Crystal	Symmetry	Method	Result
MoF4	Fdd2	r2SCAN+U+rVV10	volume of the conventional unit cell (Z = 8) 535.2 Å³
Re5Ga	Cmmm, #65	rev-vdW-DF2	volume of the conventional unit cell 177.5 Å³; number of atoms in the cell 12; volume per atom 14.79 Å³
Ru3ZnGe2	P4/mmm, #123	MACE-MPA-0 (machine-learned potential)	volume of the conventional unit cell 82.97 Å³; number of formula units Z 1
ScCu5	P6/mmm	mBEEF	volume of the conventional unit cell 81.77 Å³; number of atoms in the cell 6; volume per atom 13.63 Å³
Ni4InSn7	P-43m, #215	HSE	volume of the conventional unit cell (12 atoms) 238.3 Å³
ordered Ta0.5Nb0.5V2	F-43m, #216	GGA-PBEsol	volume of the conventional unit cell 351.8 Å³; number of atoms in the cell 24
LiO3Br	R3m, #160	MACE-MPA-0+D3(BJ) (machine-learned potential)	volume of the conventional unit cell (hexagonal axes) 248.7 Å³; number of formula units Z 3; volume per atom 16.58 Å³
FeHf2ZrN5	C2/m, #12	r²SCAN	volume of the conventional unit cell 456.5 Å³; number of formula units Z 4; volume per atom 12.68 Å³
Cs2AuCl	P4/mmm, #123	r2SCAN+rVV10	volume of the conventional unit cell (4 atoms) 142.2 Å³; volume per atom 35.55 Å³
Ta4AlSn	I422	HSE	volume of the conventional unit cell 217.9 Å³; number of atoms in the cell 12
BeS	P21	r²SCAN	volume of the conventional unit cell (80 atoms) 1224 Å³
KNaS	P63/mmc, #194	HSE	volume of the conventional unit cell (6 atoms) 155.5 Å³
CuAl	P3m1, #156	GGA-PBEsol	volume of the conventional unit cell 53.88 Å³; number of atoms in the cell 4
Ag2CdSiS2Se2	Fmm2, #42	r²SCAN	volume of the conventional unit cell (Z = 4) 766.0 Å³
RbCsAg3AuP2	Cm	HSE	volume of the conventional unit cell (Z = 2) 538.1 Å³
Mn3ScAl4O12	Im-3, #204	r2SCAN+U	volume of the conventional unit cell (40 atoms) 362.4 Å³; volume per atom 9.060 Å³
Sn3Te4	R-3m, #166	rVV10	volume of the conventional unit cell (hexagonal axes, 21 atoms) 717.2 Å³
Sc2Sn5Ge	Amm2, #38	PET-MAD-S 1.6 (machine-learned potential)	volume of the conventional unit cell 389.6 Å³; number of formula units Z 2
YLuPAsO8	I-4m2, #119	PET-OMAD-S (machine-learned potential)	volume of the conventional unit cell 296.8 Å³; number of atoms in the cell 24; volume per atom 12.36 Å³
Nb5V2	I4/mmm, #139	GGA-PBEsol	volume of the conventional unit cell 227.5 Å³; number of atoms in the cell 14
TiSi2O6	C2, #5	r²SCAN	volume of the conventional unit cell (18 atoms) 256.7 Å³; volume per atom 14.26 Å³
La5Pd2Ga	I4/mcm, #140	r²SCAN	volume of the conventional unit cell (32 atoms) 911.0 Å³; volume per atom 28.47 Å³
YbAs	Fm-3m	r2SCAN+rVV10	volume of the conventional unit cell (Z = 4) 189.7 Å³; volume per atom 23.71 Å³
La2CuPtAu2Ge4	C222, #21	GGA-PBEsol	volume of the conventional unit cell 387.2 Å³; number of formula units Z 2; volume per atom 19.36 Å³
BaAg2TiO4	I222	r²SCAN	volume of the conventional unit cell (Z = 2) 251.7 Å³; volume per atom 15.73 Å³
FeRuZnSi	I-4m2, #119	r²SCAN	volume of the conventional unit cell 99.60 Å³; number of atoms in the cell 8
Sc6SbAs2Se3	C2/m, #12	BEEF-vdW	volume of the conventional unit cell 519.0 Å³; number of atoms in the cell 24
Li4ZnSe3	Cc, #9	r²SCAN	volume of the conventional unit cell 635.2 Å³; number of formula units Z 4; volume per atom 19.85 Å³
SrCa2LaNi	P4/mmm, #123	PET-OMat-S (machine-learned potential)	volume of the conventional unit cell (Z = 1) 181.5 Å³
Cs3AcF7	Cm, #8	r²SCAN	volume of the conventional unit cell (22 atoms) 571.1 Å³
Zr2PdCu3Al2	P3m1, #156	MACE-MPA-0 (machine-learned potential)	volume of the conventional unit cell 128.8 Å³; number of atoms in the cell 8
HfPd3	Pm-3m, #221	PET-OMat-S (machine-learned potential)	volume of the conventional unit cell (4 atoms) 64.34 Å³